Simulation summary

We ran r2SCAN+rVV10 on Rb2CuCl4 (Cmce) and found that its μ_0M_s is 0.060 T.

We ran r2SCAN+U on Cs3Sr2PuO6 (C2/m) and found that its μ_0M_s is 0.14 T.

We ran r2SCAN+rVV10 on CeAu2Cl6 (No. 15) and found that its μ_0M_s is 0.006 T and its spin polarisation at the Fermi level is 55 %.

When NiSbF (No. 59) is calculated with r²SCAN, the μ_0M_s is 0.048 T and the spin polarisation at the Fermi level is -32 %.

When MnFe3Co4 (No. 229) is calculated with r²SCAN, the μ_0M_s is 2.39 T and the spin polarisation at the Fermi level is 63 %.

When Sc2Zn3Sn (No. 69) is calculated with r²SCAN, the μ_0M_s is 0.035 T and the spin polarisation at the Fermi level is -6 %.

We ran r2SCAN+rVV10 on BaSrPdIn (No. 160) and found that its μ_0M_s is 0.007 T and its spin polarisation at the Fermi level is -30 %.

When Ni3Pt7Cu2 (No. 69) is calculated with r²SCAN, the μ_0M_s is 0.31 T and the spin polarisation at the Fermi level is -35 %.

When CoNiPt14 (Amm2) is calculated with r²SCAN, the μ_0M_s is 0.38 T and the spin polarisation at the Fermi level is -18 %.

When CaTi4S8 (No. 166) is calculated with r²SCAN, the μ_0M_s is 0.021 T and the spin polarisation at the Fermi level is -2 %.

We ran r²SCAN on V2Ga (No. 62) and found that its μ_0M_s is 0.034 T and its spin polarisation at the Fermi level is 18 %.

When CoCr3(PO4)4 (No. 6) is calculated with r2SCAN+U, the μ_0M_s is 0.22 T.

When Mg4Sc3Si8O24 (No. 3) is calculated with r²SCAN, the μ_0M_s is 0.001 T and the spin polarisation at the Fermi level is 49 %.

We ran r2SCAN+rVV10 on Y2Te (No. 62) and found that its μ_0M_s is 0.070 T and its spin polarisation at the Fermi level is 6 %.

When LaSc3Zn4 (No. 123) is calculated with r²SCAN, the μ_0M_s is 0.038 T and the spin polarisation at the Fermi level is 19 %.

We ran r²SCAN on Cs3GdSb2O6 (No. 164) and found that its μ_0M_s is 0.30 T.